- RbF (Pm-3m): r²SCAN CBM effective mass 0.44 mₑ
- BaMg3(CO3)4 (R32): r²SCAN CBM effective mass 2.50 mₑ
- titanium pyroarsenate (P21/c): r²SCAN CBM effective mass 3.30 mₑ
- C4H10N2O2 (Pnma), under biaxial strain of -0.8% in the (100) plane: PBEsol+D3 CBM effective mass 2.25 mₑ
- ZrCuGaSe3 (Cmcm): GGA-PBEsol (remark: doubtful) CBM effective mass 0.49 mₑ
- alpha-tin selenide, [100], [001] shear strain component = +4.5%: SG4 CBM effective mass 0.18 mₑ
- LiInF4 (Cmmm): LDA CBM effective mass 0.56 mₑ
- KSr3Br7 (C2/m): r2SCAN+rVV10 CBM effective mass 0.39 mₑ
- C13H3BBr6F2N2S (P-1): r2SCAN+rVV10 CBM effective mass 19.00 mₑ
- RaPtBr6 (R-3m): r²SCAN (remark: doubtful) CBM effective mass 0.42 mₑ
- BaMn2(P2O7)2 (P-1): r2SCAN+U CBM effective mass 2.10 mₑ
- Ba3Ta2O8 (R-3m): GGA-PBEsol CBM effective mass 0.42 mₑ
- Na2PdBr6 (R-3): HSE06+D3(BJ) CBM effective mass 1.18 mₑ
- Y2SiBr2 (R-3m): r2SCAN+rVV10 CBM effective mass 0.33 mₑ
- PbSi5C6 (P-4m2): GFN1-xTB (tight binding) (remark: doubtful) CBM effective mass 0.50 mₑ
- Ba3In2As4 (Pnnm): r2SCAN+rVV10 CBM effective mass 0.14 mₑ
- Sc6WO12 (R-3), +2.4% biaxial strain in the (0001) plane: GGA-PBEsol (remark: doubtful) CBM effective mass 4.68 mₑ
- SrPbMo2O8 (I-4): GGA-PBEsol CBM effective mass 1.67 mₑ
- aluminum selenide (Pna21), +0.8% uniaxial deformation along [100]: GGA-PBEsol (remark: doubtful) CBM effective mass 0.13 mₑ
- PbCo2(HPO3)3 (Cm): r2SCAN+U CBM effective mass 24.00 mₑ
- Cs2TeCl4I2 (I4/mmm): PBEsol+D3 CBM effective mass 0.25 mₑ
- C6H5FN2 (P-1), at 4 GPa: rVV10 (remark: doubtful) CBM effective mass 4.94 mₑ
- Fr3BeH5 (I4/mcm): r²SCAN CBM effective mass 0.76 mₑ
- C8H4Cr2O8P2 (Cmce): mBEEF CBM effective mass 9.02 mₑ